First-principles data

## SiBr4 (I-43m)
rev-vdW-DF2 results
remark: doubtful: two programs disagree under rev-vdW-DF2
unit-cell volume (10 atoms): 380.0 Å³

## Ti3Pt4Bi4 (I-42m)
r2SCAN meta-GGA results
unit cell volume (Z = 2): 503.3 Å³

## YO (F-43m)
DFT (PBE) results
unit cell volume: 147.8 Å³
number of formula units Z: 4
volume per atom: 18.48 Å³

## As2Mg3 (P4_2/nmc)
r2SCAN meta-GGA results
unit-cell volume (Z = 8): 948.0 Å³

## InS (Fm-3m)
r2SCAN meta-GGA results
conventional cell volume (8 atoms): 179.1 Å³

## Be2Ga2O5 (Ima2)
r2SCAN meta-GGA results
cell volume: 311.8 Å³
number of atoms in the cell: 36
volume per atom: 8.660 Å³

## Ag2Se (Pn-3m)
DFT (PBEsol) results
unit cell volume: 174.6 Å³
number of atoms in the cell: 6

## Sn2SbNbO6 (Pmm2)
MACE-MPA-0 (machine-learned potential) results
unit cell volume (10 atoms): 169.3 Å³

## MgSc2Zn (Fm-3m)
DFT (PBEsol) results
conventional cell volume: 319.1 Å³
number of formula units Z: 4

## MnS2Zn (Cm)
PET-OMat-S (machine-learned potential) results
unit cell volume: 169.7 Å³
number of atoms in the cell: 8

## STe3Zn4 (Amm2)
OFR2 results
cell volume V (16 atoms): 428.0 Å³

## RbTlEr4Ta2W4O24 (P-1)
r2SCAN meta-GGA results
unit cell volume: 726.1 Å³
number of atoms in the cell: 36
volume per atom: 20.17 Å³

## MgBe3Ge4P8 (C2)
DFT (PBEsol) results
unit cell volume: 588.9 Å³
number of formula units Z: 2

## Cl3CsLi2 (Immm)
r2SCAN meta-GGA results
unit-cell volume: 292.0 Å³
number of atoms in the cell: 12
volume per atom: 24.33 Å³

## In4Ni (Pm-3m)
r2SCAN meta-GGA results
volume of the unit cell: 121.8 Å³
number of atoms in the cell: 5
volume per atom: 24.37 Å³

## Br6Na2Re (P4_2/mnm)
r²SCAN+rVV10 results
unit-cell volume (Z = 2): 528.5 Å³